DFT results

| formula | symmetry | system | method | remark | conduction-band effective mass [m₀] |
|---|---|---|---|---|---|
| AgAl5S8 | F-43m | - | r2SCAN | - | 0.31 |
| Fr2TlInF6 | Fm-3m | - | r2SCAN | - | 0.91 |
| Tl2CeScSe4 | P2/m | - | r²SCAN+rVV10 | - | 1.30 |
| Ra2Fe2O5 | P4/mmm | - | r²SCAN+U | - | 0.82 |
| CuAlBr4 | I-4 | - | r2SCAN | - | 0.36 |
| C10H13BrO4S | P-1 | - | r²SCAN+rVV10 | - | 9.00 |
| CsRbAgSb | P21/m | - | SCAN+rVV10 | doubtful | 0.42 |
| Ag2ZnSiTe4 | I-4 | carriers: electrons | HSE06 with spin-orbit coupling where it matters, over all directions | - | 0.14 |
| Pb3S2Te | Immm | - | TPSS | doubtful | 0.15 |
| Rb2CuPuBr6 | C2/m | - | r²SCAN+rVV10 | - | 19.00 |
| CuInO(PO4) | Pnma | - | r2SCAN | - | 7.30 |
| CdLu2SiO6 | R-3 | - | r2SCAN | - | 0.40 |
| C8H10N14O4 | P-1 | - | rVV10 | doubtful | 5.02 |
| CsLuO2 | P63/mmc | - | rMS-RPBEl | - | 0.45 |
| C4H10SeSn | P21/c | - | r²SCAN+rVV10 | - | 1.60 |
| SbTeAt | C2/m | - | r²SCAN+rVV10 | - | 0.23 |